Computed values

With HSE, we obtain for Cl on O's site in Y6SeO12 (space group R-3) (site 18f at 0.04 0.18 0.89) a (+/-) charge transition level above the VBM of 2.23 eV and a (+/-) charge transition level below the CBM of 1.69 eV. With HSE, we obtain for Cr on Ga's site in CaGa2O4 (space group P21/c) a (3+/2+) charge transition level above the VBM of 0.52 eV, a (3+/2+) charge transition level below the CBM of 4.37 eV, a (2+/+) charge transition level above the VBM of 1.05 eV, a (2+/+) charge transition level below the CBM of 3.83 eV, a (+/0) charge transition level above the VBM of 3.21 eV and a donor ionization energy (+/0) of 1.67 eV. Calculations on Fe on As's site in InAsSe3 (space group Cmc21) with HSE yield an acceptor ionization energy (0/-) of 0.17 eV and a (0/-) charge transition level below the CBM of 1.05 eV. With r2SCAN with HSE06 band edges, we obtain for O_i in LaSb3O9 (space group Cmcm) a (2+/+) charge transition level above the VBM of 0.71 eV, a (2+/+) charge transition level below the CBM of 2.80 eV, a (+/0) charge transition level above the VBM of 1.74 eV, a donor ionization energy (+/0) of 1.77 eV, a (0/2-) charge transition level above the VBM of 2.48 eV and a (0/2-) charge transition level below the CBM of 1.03 eV. With DD-RSH-CAM, we obtain for Li on Sb's site in Li3SbO4 (space group P2/c) a (+/0) charge transition level above the VBM of 1.85 eV, a donor ionization energy (+/0) of 5.21 eV, an acceptor ionization energy (0/-) of 2.99 eV, a (0/-) charge transition level below the CBM of 4.07 eV, a (-/2-) charge transition level above the VBM of 3.98 eV and a (-/2-) charge transition level below the CBM of 3.08 eV. Calculations on P on S's site in Be2TeS (space group I-42d) with r2SCAN with HSE06 band edges (remark: further charges may be stable) yield an acceptor ionization energy (0/-) of 0.83 eV and a (0/-) charge transition level below the CBM of 2.16 eV. With r²SCAN, we obtain for V_Zn–V_Zn in InGaZnO4 (space group P2/m) (compositionally ordered alloy) (remark: v_Zn–v_Zn(0) can rearrange into a lower defect; v_Zn–v_Zn can rearrange into a lower defect) an acceptor ionization energy (0/-) of 0.64 eV. Calculations on F_S in AgNiSbS3 (space group P212121) (4a site at (0.16, 0.12, 0.91)) with HSE yield a (+/0) charge transition level above the VBM of 0.72 eV, a donor ionization energy (+/0) of 1.00 eV, an acceptor ionization energy (0/-) of 1.52 eV and a (0/-) charge transition level below the CBM of 0.20 eV. Calculations on Al on Hf's site next to Si on Hf's site in HfZrO4 (space group Pc) (an ordered alloy) with r²SCAN (remark: the host may rearrange around Al_Hf–Si_Hf(+1); the host may rearrange around Al_Hf–Si_Hf(+2)) yield a (2+/+) charge transition level above the VBM of 0.05 eV. Calculations on Cl_O in wurtzite BeO with HSE (remark: further charges may be stable) yield a (+/-) charge transition level above the VBM of 8.32 eV and a (+/-) charge transition level below the CBM of 1.25 eV. With HSE, we obtain for V_Al–Y_Al in corundum (Al2O3) (remark: Y_Al–v_Al(+1) can rearrange into a lower defect; the host may rearrange around Y_Al–v_Al(+1); Y_Al–v_Al can rearrange into a lower defect) a (+/0) charge transition level above the VBM of 1.01 eV and a donor ionization energy (+/0) of 7.09 eV. With DD-RSH-CAM, we obtain for P on Al's site in In7AlP8 (space group F-43m) a (2+/+) charge transition level above the VBM of 0.88 eV, a (2+/+) charge transition level below the CBM of 0.87 eV, a (+/0) charge transition level above the VBM of 1.08 eV and a donor ionization energy (+/0) of 0.66 eV.